r2SCAN+rVV10 with HSE06 band edges gives the TaN(100)/1L-WS2 contact (remark: this method failed a lab check: a barrier's change between two contacts, against spectra) an electron barrier of 0.365 eV and a hole barrier of 1.702 eV.
r2SCAN with HSE06 band edges predicts that Zn on GaSb(110) (remark: this method failed a lab check: a barrier's change between two contacts on one III–V crystal; this method failed a lab check: a barrier's change between two nitrides or other such compounds on Si or Ge) has an electron barrier of 0.46 eV and a hole barrier of 0.07 eV.
r2SCAN with HSE06 band edges predicts that Ti5Si3 on CdSe(10-10) (remark: this method failed a lab check: a barrier's change between two contacts on one III–V crystal; this method failed a lab check: a barrier's change between two nitrides or other such compounds on Si or Ge) has an electron barrier of -0.09 eV and a hole barrier of 1.51 eV.
r2SCAN with HSE06 band edges gives Ca on GaAs(110) (remark: this method failed a lab check: a barrier's change between two contacts on one III–V crystal; this method failed a lab check: a barrier's change between two nitrides or other such compounds on Si or Ge) an electron barrier of 0.548 eV and a hole barrier of 0.677 eV. When Ca on GaAs is measured, the Schottky barrier for electrons is 0.56 eV (300 K, n-type; average where reported values spread).
r2SCAN+rVV10 with HSE06 band edges gives cubic CdSe(110) contacted by hexagonal Co(0001) (remark: this method failed a lab check: a barrier's change between two metals on one substrate) an electron barrier of -0.338 eV and a hole barrier of 1.73 eV.
r2SCAN+rVV10 with HSE06 band edges gives Pm-3n Mo3Si(111) on P63mc InN(10-10) (remark: this method failed a lab check: a barrier's change between two metals on one substrate) an electron barrier of -0.915 eV and a hole barrier of 1.60 eV.
r2SCAN with hybrid band edges predicts that amorphous Ca0.8Ta0.2O1.3 on GaN (remark: a learned potential made the glass; this method failed a lab check: barrier for electrons) has an electron barrier of 1.657 eV.
r2SCAN+rVV10 with HSE06 band edges predicts that Be(0001) on ZrO2(110) (polar orthorhombic hafnia structure) has an electron barrier of 1.78 eV.